Simulation summary

C16H20Cl2FeMnN6O2 (P-1) | r²SCAN+rVV10 | ⟨V_Bader⟩(Mn): 10.5 Å^3 | ⟨V_Bader⟩(Fe): 10.4 Å^3 | ⟨V_Bader⟩(C): 9.6 Å^3 | ⟨V_Bader⟩(O): 17.8 Å^3 | ⟨V_Bader⟩(N): 12.8 Å^3 | ⟨V_Bader⟩(H): 5.3 Å^3
CrPt6Cu5 (Immm, No. 71) | r2SCAN meta-GGA | ⟨V_Bader⟩(Cr): 9.2 Å^3 | ⟨V_Bader⟩(Pt): 17.2 Å^3 | ⟨V_Bader⟩(Cu): 10.2 Å^3
CoCuSb2 (P-3m1) | r2SCAN meta-GGA | ⟨V_Bader⟩(Co): 12.7 Å^3 | ⟨V_Bader⟩(Cu): 13.4 Å^3 | ⟨V_Bader⟩(Sb): 22.6 Å^3
BaMnGaF7 (C2/c, No. 15) | r²SCAN+U | ⟨V_Bader⟩(Ba): 23.3 Å^3 | ⟨V_Bader⟩(Mn): 10.1 Å^3 | ⟨V_Bader⟩(Ga): 6.4 Å^3 | ⟨V_Bader⟩(F): 13.4 Å^3
MnGaSe3 (C2/m) | r²SCAN+rVV10 | ⟨V_Bader⟩(Mn): 13.1 Å^3 | ⟨V_Bader⟩(Ga): 14.5 Å^3 | ⟨V_Bader⟩(Se): 30.7 Å^3
FeIr2Al4 (R-3m, No. 166) | r2SCAN meta-GGA | ⟨V_Bader⟩(Fe): 12.6 Å^3 | ⟨V_Bader⟩(Ir): 33.2 Å^3 | ⟨V_Bader⟩(Al): 5.8 Å^3
TaS4 (C2/c, No. 15) | r²SCAN+rVV10 | ⟨V_Bader⟩(Ta): 12.2 Å^3 | ⟨V_Bader⟩(S): 24.9 Å^3
YbAgGa2 (Pnma, No. 62) | r2SCAN meta-GGA | ⟨V_Bader⟩(Yb): 16.4 Å^3 | ⟨V_Bader⟩(Ag): 21.7 Å^3 | ⟨V_Bader⟩(Ga): 19.3 Å^3
Ta4CP2 (P-62m, No. 189) | r2SCAN meta-GGA | ⟨V_Bader⟩(Ta): 13.4 Å^3 | ⟨V_Bader⟩(C): 11.2 Å^3 | ⟨V_Bader⟩(P): 17.6 Å^3
CeRuSi (P4/nmm) | r2SCAN meta-GGA | ⟨V_Bader⟩(Ce): 24.0 Å^3 | ⟨V_Bader⟩(Ru): 18.2 Å^3 | ⟨V_Bader⟩(Si): 19.0 Å^3
YCoIrB2 (I-4m2, No. 119) | r2SCAN meta-GGA | ⟨V_Bader⟩(Y): 14.1 Å^3 | ⟨V_Bader⟩(Co): 11.4 Å^3 | ⟨V_Bader⟩(Ir): 18.4 Å^3 | ⟨V_Bader⟩(B): 10.5 Å^3
SiAsTe3 (R-3, No. 148) | r²SCAN+rVV10 | ⟨V_Bader⟩(Si): 16.3 Å^3 | ⟨V_Bader⟩(As): 20.7 Å^3 | ⟨V_Bader⟩(Te): 37.2 Å^3
SrLaMgTaO6 (F-43m) | r2SCAN meta-GGA | ⟨V_Bader⟩(Sr): 16.0 Å^3 | ⟨V_Bader⟩(La): 18.7 Å^3 | ⟨V_Bader⟩(Mg): 4.2 Å^3 | ⟨V_Bader⟩(Ta): 8.4 Å^3 | ⟨V_Bader⟩(O): 13.1 Å^3
Nb2C (Pbcn, No. 60) | r2SCAN meta-GGA | ⟨V_Bader⟩(Nb): 15.2 Å^3 | ⟨V_Bader⟩(C): 11.6 Å^3
LaRhIrO6 (P-31c, No. 163) | r2SCAN meta-GGA | ⟨V_Bader⟩(La): 19.3 Å^3 | ⟨V_Bader⟩(Rh): 11.3 Å^3 | ⟨V_Bader⟩(Ir): 11.2 Å^3 | ⟨V_Bader⟩(O): 13.3 Å^3
NbIrSe4 (Cm, No. 8) | r²SCAN+rVV10 | ⟨V_Bader⟩(Ir): 16.7 Å^3 | ⟨V_Bader⟩(Nb): 12.7 Å^3 | ⟨V_Bader⟩(Se): 25.5 Å^3